Calculated properties

[DFT-PBEsol] CsErO2 [R-3m] (remark: another spin order may be lower): total spin moment = 3.0 μB/formula unit
[DFT (r2SCAN)] FeRh6Pd [Pmm2] (remark: not the ground state): total spin moment = 5.22 μB/formula unit
[DFT-PBE] SnKF5 [P63/mmc, #194]: total spin moment = 0.00 μB/formula unit
[DFT (r2SCAN)] TiNaAs [P4/nmm, #129]: total spin moment = 0.00 μB/formula unit
[DFT (r2SCAN)] KPuMo2O8 [P-3m1]: total spin moment = 5.00 μB/formula unit
[DFT-PBEsol] Pb4Co11Si [Pm-3m, #221] (remark: another spin order may be lower): total spin moment = 12.72 μB/formula unit
[DFT-PBEsol] Co3NiCu [R3m] (remark: another spin order may be lower): total spin moment = 5.56 μB/formula unit
[DFT-PBEsol] AgPdCaLiSb2 [R3m, #160]: total spin moment = 0.00 μB/formula unit
[r2SCAN+rVV10] Sc3Pd4Li3Te14 [P3m1, #156]: total spin moment = 0.00 μB/formula unit
[AM05] Pt5Ni2 [I4/mmm] (remark: another spin order may be lower): total spin moment = 1.61 μB/formula unit
[DFT (r2SCAN)] Ca2Ni7ZnAs3 [I-4m2]: total spin moment = 0.47 μB/formula unit
[DFT-PBEsol] Ta2NiO6 [Cmmm, #65] (remark: not the ground state): total spin moment = 2.00 μB/formula unit
[hybrid DFT (HSE06)] Ti3SiC2 MAX phase: total spin moment = 0.00 μB/formula unit
[vdW-DF-cx] PtTl2Se4 [I4/m, #87]: total spin moment = 0.00 μB/formula unit
[DFT (r2SCAN)] Ni4V5P4 [I4/m, #87]: total spin moment = 0.00 μB/formula unit
[r2SCAN+rVV10] TlAsO2 [P21/c]: total spin moment = 0.00 μB/formula unit